Calculated properties

According to SevenNet-0 (machine-learned potential), ZrNbPt2Pd4 (P4/mmm) has a conventional cell volume of 129.6 Å³ and a number of formula units Z of 1.
According to r²SCAN, orthorhombic B2S3 (boron trisulfide) (Cmc21) has a conventional cell volume (20 atoms) of 287.3 Å³ and a volume per atom of 14.37 Å³.
At the PBEsol level, As9Se4S2 (P-1) shows a conventional cell volume (Z = 1) of 317.3 Å³ and a volume per atom of 21.16 Å³.
At the PBE level, wurtzite magnesium telluride (P63mc) shows a conventional cell volume (Z = 2) of 137.8 Å³ and a volume per atom of 34.46 Å³.
At the r²SCAN level, rhombohedral LiMgH3 (R3c) shows a conventional cell volume (hexagonal axes, Z = 6) of 280.8 Å³ and a volume per atom of 9.360 Å³.
At the PBE0 level, trigonal ordered Zn0.5Hg0.5Se (P3m1) shows a conventional cell volume of 209.5 Å³, a number of atoms in the cell of 8 and a volume per atom of 26.19 Å³.
At the r²SCAN level, Ti4MoGe3 (I4/mcm) shows a conventional cell volume (Z = 4) of 501.8 Å³.
At the r²SCAN+rVV10 level, triclinic Sr3OI3Br (P-1) shows a conventional cell volume of 521.4 Å³ and a number of atoms in the cell of 16.